Simulation summary

compound & space group & case & theory & result \\
\hline
monoclinic Sr₂La₂Cr₃MoO₁₂ & C2/m, no. 12 & (31-1) surface & r²SCAN & surface energy 1.5 J/m² \\
tetragonal La₂YO₂ & I4/mmm, no. 139 & ε = +3.6% along [100], all other strain components zero & PBEsol & calculated band gap 0.0 eV \\
triclinic TlHSeO₃ & P-1, no. 2 & - & r²SCAN & distance to the next valence band 0.54 eV \\
tetragonal Sm₂O₂Te & I4/mmm, no. 139 & - & r²SCAN & bulk over shear modulus 2.01; longitudinal sound speed 4.28 km/s; transverse sound speed 2.34 km/s; mean sound speed 2.61 km/s; Debye temperature 284 K; minimum lattice thermal conductivity 0.67 W/(m K) \\